Simulation summary

We ran r²SCAN on In2HfF6 [P-3m1] and found that its per-atom electron population of the occupied In(5s) states is 1.5, its occupied In 5s band centre relative to the VBM is -3.12 eV, its per-atom electron population of the occupied In(5p) states is 0.7, its occupied In 5p band centre relative to the VBM is -4.06 eV, its per-atom electron population of the occupied Hf(5d) states is 1.4 and its occupied Hf 5d band centre relative to the VBM is -6.95 eV. We ran r²SCAN on Hf2TiInC [P4/mmm] and found that its per-atom electron population of the occupied Hf(5d) states is 3.0, its DOS-weighted average of E − E_F over occupied Hf 5d states is -2.81 eV, its per-atom electron population of the occupied Ti(3d) states is 2.8, its DOS-weighted average of E − E_F over occupied Ti 3d states is -2.05 eV, its per-atom electron population of the occupied In(5s) states is 1.1 and its DOS-weighted average of E − E_F over occupied In 5s states is -6.85 eV. We ran r²SCAN on ZnCrSnS₄ [Imma, no. 74] and found that its per-atom electron population of the occupied Zn(3d) states is 10, its DOS-weighted average of E − E_F over occupied Zn 3d states is -8.19 eV, its per-atom electron population of the occupied Cr(3d) states is 4.7, its DOS-weighted average of E − E_F over occupied Cr 3d states is -3.32 eV, its per-atom electron population of the occupied Sn(5s) states is 1.5 and its DOS-weighted average of E − E_F over occupied Sn 5s states is -7.65 eV. We ran r²SCAN on Sr₂Pd₃InGe₄ [P4̄m2, no. 115] and found that its per-atom electron population of the occupied Ge(4s) states is 1.5, its DOS-weighted average of E − E_F over occupied Ge 4s states is -8.52 eV, its per-atom electron population of the occupied Ge(4p) states is 3.0 and its DOS-weighted average of E − E_F over occupied Ge 4p states is -2.88 eV. When C₆H₃ClF₅N [P1̄, no. 2] is calculated with r2SCAN+rVV10, the per-atom electron population of the occupied C(2p) states is 2.3, the occupied C 2p band centre relative to the VBM is -5.82 eV, the per-atom electron population of the occupied H(1s) states is 0.5, the occupied H 1s band centre relative to the VBM is -7.15 eV, the per-atom electron population of the occupied N(2p) states is 3.9 and the occupied N 2p band centre relative to the VBM is -7.45 eV. When Mg₃FeAl₈Si₁₀O₃₆ [C2, no. 5] is calculated with r2SCAN+U, the per-atom electron population of the occupied O(2p) states is 5.2 and the occupied O 2p band centre relative to the VBM is -4.38 eV. We ran r²SCAN on NaGdRe4O16·4H2O [P-4n2] and found that its per-atom electron population of the occupied O(2p) states is 4.8, its occupied O 2p band centre relative to the VBM is -1.94 eV, its per-atom electron population of the occupied H(1s) states is 0.3 and its occupied H 1s band centre relative to the VBM is -6.15 eV. When SrPdAgSn2 [I-4m2] is calculated with r²SCAN, the per-atom electron population of the occupied Sn(5p) states is 3.2 and the DOS-weighted average of E − E_F over occupied Sn 5p states is -2.57 eV. We ran r²SCAN on Ag3SbCl2F6 [C2/m] and found that its per-atom electron population of the occupied Ag(4d) states is 9.9, its occupied Ag 4d band centre relative to the VBM is -1.77 eV, its per-atom electron population of the occupied Sb(5s) states is 0.6, its occupied Sb 5s band centre relative to the VBM is -10.18 eV, its per-atom electron population of the occupied Sb(5p) states is 0.8 and its occupied Sb 5p band centre relative to the VBM is -7.07 eV. When Sr₂AcUS₆ [P2₁/c, no. 14] is calculated with r2SCAN+rVV10, the per-atom electron population of the occupied Ac(6d) states is 1.9, the per-atom electron population of the occupied Ac(5f) states is 0.5, the occupied Ac 5f band centre relative to the VBM is -2.59 eV, the per-atom electron population of the occupied U(6d) states is 2.7, the per-atom electron population of the occupied U(5f) states is 2.8 and the occupied U 5f band centre relative to the VBM is -0.90 eV. When K₂AgCuCl₅ [Cmc2₁, no. 36] is calculated with r2SCAN+U+rVV10, the per-atom electron population of the occupied Cl(3p) states is 5.6 and the DOS-weighted average of E − E_F over occupied Cl 3p states is -2.29 eV. We ran r²SCAN on Sc₂AgAu₂Zn₃ [P4̄m2, no. 115] and found that its per-atom electron population of the occupied Sc(3d) states is 2.2, its DOS-weighted average of E − E_F over occupied Sc 3d states is -2.23 eV, its per-atom electron population of the occupied Ag(4d) states is 9.8, its DOS-weighted average of E − E_F over occupied Ag 4d states is -5.36 eV, its per-atom electron population of the occupied Au(5d) states is 9.6 and its DOS-weighted average of E − E_F over occupied Au 5d states is -5.13 eV. When TmCu₂Ge₂ [I4/mmm, no. 139] is calculated with r²SCAN, the per-atom electron population of the occupied Tm(5d) states is 2.2, the DOS-weighted average of E − E_F over occupied Tm 5d states is -3.14 eV, the per-atom electron population of the occupied Cu(3d) states is 9.7, the DOS-weighted average of E − E_F over occupied Cu 3d states is -3.74 eV, the per-atom electron population of the occupied Ge(4s) states is 1.4 and the DOS-weighted average of E − E_F over occupied Ge 4s states is -9.60 eV. We ran r²SCAN on Pb10ZnCr6Si2O32F2 [P-1] and found that its per-atom electron population of the occupied F(2p) states is 5.6 and its occupied F 2p band centre relative to the VBM is -3.18 eV. We ran r²SCAN on SrPO₃F [P2₁/c, no. 14] and found that its per-atom electron population of the occupied P(3p) states is 1.1, its occupied P 3p band centre relative to the VBM is -4.49 eV, its per-atom electron population of the occupied O(2p) states is 5.1, its occupied O 2p band centre relative to the VBM is -2.11 eV, its per-atom electron population of the occupied F(2p) states is 5.6 and its occupied F 2p band centre relative to the VBM is -5.19 eV. We ran r²SCAN on MgH₂ [Pbca, no. 61] and found that its per-atom electron population of the occupied H(1s) states is 1.7 and its occupied H 1s band centre relative to the VBM is -3.15 eV.